| Formula | Symmetry | System | Theory | Remark | Result |
|---|---|---|---|---|---|
| GaP | - | complex formed by Si replacing Ga and Cd replacing Ga | HSE06 hybrid DFT | - | pairing energy for (Cd$_\text{Ga}$-Si$_\text{Ga}$) (q = 0) formed from Cd$_\text{Ga}$ (q = -1) + Si$_\text{Ga}$ (q = +1) (isolated defects minus complex) 0.39 eV |
| GaN | - | complex formed by P replacing N and Ca replacing Ga | HSE06 hybrid DFT | Ca_Ga–P_N(+5) can rearrange into a lower defect; Ca_Ga–P_N(+5) may not be converged; Ca_Ga–P_N can rearrange into a lower defect | pairing energy for E$_{F}$ at the VBM (isolated defects minus complex) 2.86 eV |
| monoclinic HfO$_{2}$ | P2$_{1}$/c, No. 14 | complex formed by an O vacancy defect and Ca replacing Hf | HSE06 hybrid DFT | - | pairing energy for (Ca$_\text{Hf}$-Vac$_\text{O}$) (q = 0) formed from Ca$_\text{Hf}$ (q = -2) + Vac$_\text{O}$ (q = +2) (isolated defects minus complex) 1.69 eV; pairing energy for (Ca$_\text{Hf}$-Vac$_\text{O}$) (q = -1) formed from Ca$_\text{Hf}$ (q = -2) + Vac$_\text{O}$ (q = +1) (isolated defects minus complex) 1.02 eV; pairing energy for (Ca$_\text{Hf}$-Vac$_\text{O}$) (q = -2) formed from Ca$_\text{Hf}$ (q = -2) + Vac$_\text{O}$ (q = 0) (isolated defects minus complex) 0.11 eV |
| alpha-quartz SiO$_{2}$ | - | complex formed by C replacing Si and B replacing Si | HSE06 hybrid DFT | the host may rearrange around B_Si–C_Si(+1) | pairing energy for (B$_\text{Si}$-C$_\text{Si}$) (q = +1) formed from B$_\text{Si}$ (q = 0) + C$_\text{Si}$ (q = +1) (isolated defects minus complex) 0.93 eV |
| A-La$_{2}$O$_{3}$ | - | complex formed by N replacing O and Hf replacing La | HSE06 hybrid DFT | - | pairing energy for E$_{F}$ at midgap (isolated defects minus complex) 0.41 eV |
| monoclinic ZrO$_{2}$ | P2$_{1}$/c, No. 14 | complex formed by La replacing Zr and La replacing Zr | PBE0 | - | pairing energy for (La$_\text{Zr}$-La$_\text{Zr}$) (q = -2) formed from La$_\text{Zr}$ (q = -1) + La$_\text{Zr}$ (q = -1) (isolated defects minus complex) -0.05 eV |
| zircon-type HfSiO$_{4}$ | - | complex formed by Y replacing Hf and Y replacing Hf | HSE06 hybrid DFT | - | pairing energy for E$_{F}$ at the VBM (isolated defects minus complex) 0.34 eV; pairing energy for E$_{F}$ at midgap (isolated defects minus complex) -0.35 eV; pairing energy for E$_{F}$ at the CBM (isolated defects minus complex) -0.35 eV; pairing energy for neutral defects (isolated defects minus complex) 0.34 eV |
| rutile SnO$_{2}$ | - | complex formed by Sb replacing Sn and Al replacing Sn | PBE0 | - | pairing energy for (Al$_\text{Sn}$-Sb$_\text{Sn}$) (q = +1) formed from Al$_\text{Sn}$ (q = 0) + Sb$_\text{Sn}$ (q = +1) (isolated defects minus complex) 0.12 eV; pairing energy for (Al$_\text{Sn}$-Sb$_\text{Sn}$) (q = 0) formed from Al$_\text{Sn}$ (q = -1) + Sb$_\text{Sn}$ (q = +1) (isolated defects minus complex) 0.43 eV |
| zinc blende Si$_{0.5}$Ge$_{0.5}$ | - | complex formed by Sn replacing Ge and C replacing Si, ordered alloy phase | HSE06 hybrid DFT | C_Si–Sn_Ge(0) can rearrange into a lower defect; C_Si(0) can rearrange into a lower defect; Sn_Ge(0) can rearrange into a lower defect | pairing energy for E$_{F}$ at the VBM (isolated defects minus complex) 0.35 eV; pairing energy for E$_{F}$ at midgap (isolated defects minus complex) 0.35 eV; pairing energy for E$_{F}$ at the CBM (isolated defects minus complex) 0.35 eV; pairing energy for neutral defects (isolated defects minus complex) 0.35 eV |
| 2H-WSe$_{2}$ | - | complex formed by H at an interstitial site and Nb replacing W | r2SCAN meta-GGA | - | pairing energy for (Nb$_\text{W}$-H$_\text{i}$) (q = 0) formed from Nb$_\text{W}$ (q = -1) + H$_\text{i}$ (q = +1) (isolated defects minus complex) 0.64 eV |
| C | Fd-3m | Be on C's site next to interstitial H | HSE06 hybrid DFT | - | pairing energy for E$_{F}$ at the VBM (isolated defects minus complex) 2.58 eV; pairing energy for E$_{F}$ at midgap (isolated defects minus complex) 4.09 eV; pairing energy for E$_{F}$ at the CBM (isolated defects minus complex) 0.06 eV; pairing energy for neutral defects (isolated defects minus complex) 4.20 eV |
| anatase TiO$_{2}$ | I4$_{1}$/amd, No. 141 | complex formed by Mg replacing Ti and F replacing O | r2SCAN meta-GGA | the host may rearrange around F_O–Mg_Ti(+1) | pairing energy for (F$_\text{O}$-Mg$_\text{Ti}$) (q = +1) formed from F$_\text{O}$ (q = +1) + Mg$_\text{Ti}$ (q = 0) (isolated defects minus complex) 0.41 eV |
| cubic Y$_{2}$O$_{3}$ | Ia$\bar{3}$, No. 206 | complex formed by Ge replacing Y and Ge replacing Y | r2SCAN meta-GGA | some electrons of Ge_Y–Ge_Y(-4) may be the host's own; the host may rearrange around Ge_Y–Ge_Y(-4); some electrons of Ge_Y(-2) may be the host's own | pairing energy for (Ge$_\text{Y}$-Ge$_\text{Y}$) (q = -4) formed from Ge$_\text{Y}$ (q = -2) + Ge$_\text{Y}$ (q = -2) (isolated defects minus complex) -0.02 eV |
| β-Si$_{3}$N$_{4}$ | - | complex formed by H at an interstitial site and Mg replacing Si | PBE0 | - | pairing energy for (Mg$_\text{Si}$-H$_\text{i}$) (q = 0) formed from Mg$_\text{Si}$ (q = -1) + H$_\text{i}$ (q = +1) (isolated defects minus complex) 1.17 eV; pairing energy for (Mg$_\text{Si}$-H$_\text{i}$) (q = -1) formed from Mg$_\text{Si}$ (q = -2) + H$_\text{i}$ (q = +1) (isolated defects minus complex) 1.88 eV; pairing energy for (Mg$_\text{Si}$-H$_\text{i}$) (q = -3) formed from Mg$_\text{Si}$ (q = -2) + H$_\text{i}$ (q = -1) (isolated defects minus complex) -0.82 eV |
| bixbyite In$_{2}$O$_{3}$ | - | complex formed by Ga replacing In and F replacing O | HSE06 hybrid DFT | - | pairing energy for Fermi level at the host's own trapped hole's level (isolated defects minus complex) 0.05 eV; pairing energy for E$_{F}$ at midgap (isolated defects minus complex) 0.17 eV; pairing energy for E$_{F}$ at the CBM (isolated defects minus complex) 0.17 eV; pairing energy for neutral defects (isolated defects minus complex) 0.17 eV |
| ordered Hf$_{0.5}$Zr$_{0.5}$O$_{2}$ | Pc, No. 7 | complex formed by Si replacing Hf and F replacing O, ordered alloy phase | PBE0 | - | pairing energy for (F$_\text{O}$-Si$_\text{Hf}$) (q = +1) formed from F$_\text{O}$ (q = +1) + Si$_\text{Hf}$ (q = 0) (isolated defects minus complex) 0.81 eV |